DFT results

crystal  space group  functional  result
antiperovskite NSbSr<sub>3</sub>  Pm-3m  DFT-r2SCAN  enthalpy of formation -1.1 eV/atom
Mg2CdZnS4  R3m  DFT-PBEsol  volume per atom 18 Å^3/atom
Mg<sub>3</sub>Cu<sub>12</sub>Si<sub>4</sub> (magnesium copper silicide)  I-43d  a learned potential, on a structure that the potential relaxed and DFT didn't  mean atomic volume of the structure optimised with a machine-learned potential and not with DFT 12.81 Å^3/atom; MLFF formation energy E<sub>form</sub> of the MLFF-optimised structure without DFT re-optimisation -0.050 eV/atom; MLIP energy above competing phases (MLIP-relaxed structure, no DFT relaxation) 90 meV per atom
Ta<sub>2</sub>WNbC<sub>2</sub> (tantalum tungsten niobium carbide)  Pm  PET-OMat-S (machine-learned potential)  softest optical mode frequency at q = 0 (negative if unstable) 112.7 cm-1